Simulation summary

When In2Al2P3Sb (Cm) is calculated with SevenNet-l3i5 (machine-learned potential), the unit cell volume is 411.9 Å³ and the number of formula units Z is 2.
We ran DFT (r2SCAN) on Pd2Cu10AgAu11 (P4/mmm) and found that its volume of the unit cell (48 atoms) is 710.4 Å³ and its volume per atom is 14.80 Å³.
We ran DFT (r2SCAN) on LiYbAs (P4/nmm) and found that its conventional cell volume is 120.4 Å³, its number of atoms in the cell is 6 and its volume per atom is 20.07 Å³.
When GeSi2 (P-3m1) is calculated with MACE-MPA-0 (machine-learned potential), the volume of the conventional unit cell is 127.5 Å³ and the number of formula units Z is 2.
We ran BEEF-vdW on Zr5Mo (C2/m) and found that its unit cell volume is 262.2 Å³ and its number of atoms in the cell is 12.
When Mg2Co4AsP3 (Amm2) is calculated with hybrid DFT (HSE06), the cell volume is 255.8 Å³, the number of atoms in the cell is 20 and the volume per atom is 12.79 Å³.
We ran DFT (r2SCAN) on Eu2MgIn (Fm-3m) and found that its cell volume V is 496.6 Å³ and its number of atoms in the cell is 16.
When TaAs (P-62m) is calculated with DFT-PBEsol, the cell volume V is 117.2 Å³, the number of formula units Z is 3 and the volume per atom is 19.54 Å³.
We ran MS-B86bl on MoPd7 (P-6m2) and found that its unit-cell volume is 117.9 Å³ and its number of formula units Z is 1.
We ran DFT (r2SCAN) on Cu2MnO3 (Cmc21) and found that its volume of the conventional unit cell is 275.3 Å³ and its number of atoms in the cell is 24.
When Ti2AlSi3 (Amm2) is calculated with DFT-PBEsol, the unit-cell volume is 172.4 Å³, the number of atoms in the cell is 12 and the volume per atom is 14.37 Å³.
When Li3MoO3F3 (R3) is calculated with BEEF-vdW, the unit-cell volume (hexagonal axes) is 323.2 Å³ and the number of atoms in the cell is 30.
We ran hybrid DFT (HSE06) on CaMgSi (Pnma) and found that its unit cell volume is 273.8 Å³, its number of formula units Z is 4 and its volume per atom is 22.82 Å³.
When TiZn (Cmmm) is calculated with TPSS, the conventional cell volume (4 atoms) is 59.56 Å³.
We ran DFT (LDA) on La2AgAuO6 (Pm) and found that its cell volume is 143.4 Å³ and its number of formula units Z is 1.
When Ga2SbBi (I-42d) is calculated with MACE-MPA-0 (machine-learned potential), the unit cell volume is 499.6 Å³ and the number of formula units Z is 4.
When Bi3Te2Se (P-3m1) is calculated with r2SCAN+D3(BJ)-ATM, the cell volume V is 400.3 Å³ and the number of atoms in the cell is 12.
We ran DFT-PBEsol on ordered Hf0.5Zr0.5O2 (P-421m) and found that its cell volume is 150.4 Å³ and its number of atoms in the cell is 12.
When CeYAu4In2 (P4/mmm) is calculated with DFT-PBEsol, the unit cell volume (Z = 1) is 167.2 Å³.
When Pb2GaTaO6 (Fm-3m) is calculated with DFT (r2SCAN), the volume of the unit cell is 500.8 Å³, the number of atoms in the cell is 40 and the volume per atom is 12.52 Å³.
We ran PBE+U on Rb3ScV2O8 (P-3m1) and found that its unit cell volume is 241.8 Å³, its number of formula units Z is 1 and its volume per atom is 17.27 Å³.
When MgBiS2Br (C2/m) is calculated with DFT (LDA), the unit cell volume is 457.1 Å³ and the number of formula units Z is 4.
When CrB-type YSi (Cmcm) is calculated with DFT (r2SCAN), the unit cell volume is 173.8 Å³, the number of formula units Z is 4 and the volume per atom is 21.73 Å³.
We ran HISS on NbMo3Ru4 (P-6m2) and found that its conventional cell volume (8 atoms) is 115.3 Å³.